NiFe5 in C2/m; EAM (force field) (remark: not the ground state); unit cell volume 133.9 Å³; number of formula units Z 2
FeO2H in Imm2; r2SCAN meta-GGA; unit cell volume (8 atoms) 90.48 Å³
La2CoO4 in Cmce; DFT (PBEsol); unit cell volume (28 atoms) 361.3 Å³
SbCl3 in P63/mmc; r2SCAN+D4; unit cell volume (Z = 2) 259.8 Å³